Within r²SCAN, Rh5ScCa2B2 [P4/mbm] is found to have an energy above the hull (EAH) of 36 meV/atom, an E_coh per atom of 5.45 eV atom⁻¹, a N(EF) of 0.36 per eV per atom, a bare linear specific-heat coefficient γb of 8.4 mJ/(mol K²) and a ρ of 7.50 g/cm^3.

AlCu2S3 [Cc] was studied in a learned potential, quasi-harmonic to first order, at constant pressure, without any electrons' part, on a structure that the potential relaxed and DFT didn't, where its molar heat capacity Cp at room temperature using a machine-learning force field equals 132.0 J/(mol K).